Simulation summary

Bi₂Hf₃P₂Ta (P3m1, no. 156)
functional: PET-OMAD-S (machine-learned potential)
cell volume: 162.3 Å³
number of atoms in the cell: 8

MnO₆PaRe (P3̄1c, no. 163)
functional: r2SCAN+U
cell volume: 230.2 Å³
number of atoms in the cell: 18

B₂O₁₂W₃ (P31m, no. 157)
functional: DFT-r2SCAN
cell volume (17 atoms): 242.6 Å³

CoNiSi₂W₂ (R3̄m, no. 166)
functional: DFT-HSE06
cell volume (hexagonal axes): 259.6 Å³
number of formula units Z: 3
volume per atom: 14.42 Å³